Computed values

trigonal Sn2PbP2Se6 [P-3] by r²SCAN → unit cell volume 309.5 Å³, number of formula units Z 1
monoclinic Ba2AcNpO6 [P21/c] by r²SCAN+U → unit cell volume 362.2 Å³, number of formula units Z 2
TiCu [P-6m2] by PBEsol → unit cell volume (Z = 1) 27.59 Å³
BiGeNbSe6 [P-31m] by r²SCAN+rVV10 → unit cell volume (18 atoms) 509.4 Å³
tetragonal KAl(OH)4 [I41/a] by r²SCAN → unit cell volume (Z = 4) 444.4 Å³, volume per atom 11.11 Å³
TaPO [P21/c] by MACE-MPA-0 (machine-learned potential) → unit cell volume (12 atoms) 172.8 Å³
trigonal ScInAlN3 [P3m1] by OFR2 → unit cell volume 64.54 Å³, number of formula units Z 1
RaOsF6 [R-3m] by r²SCAN → unit cell volume (hexagonal axes, 24 atoms) 374.2 Å³
LiNbO3-type MgTiO3 [R3c] by r²SCAN → unit cell volume (hexagonal axes) 305.7 Å³, number of formula units Z 6, volume per atom 10.19 Å³
cubic YPd2Sn [Fm-3m] by r²SCAN+rVV10 → unit cell volume 303.7 Å³, number of atoms in the cell 16
monoclinic CdZnCl4 [P2/m] by PBE+D3(BJ) → unit cell volume 139.3 Å³, number of atoms in the cell 6
tetragonal ScAg2 [I4/mmm] by r²SCAN → unit cell volume 111.3 Å³, number of formula units Z 2
trigonal CsGaSbH [P3m1] by r²SCAN+D4 → unit cell volume 112.6 Å³, number of atoms in the cell 4, volume per atom 28.16 Å³
trigonal CaMg2AsBi [P3m1] by LDA → unit cell volume (5 atoms) 126.7 Å³
monoclinic Sr(IO3)2 [C2/c] by r²SCAN → unit cell volume 632.2 Å³, number of formula units Z 4, volume per atom 17.56 Å³
InTe-II by revPBE → unit cell volume (8 atoms) 255.6 Å³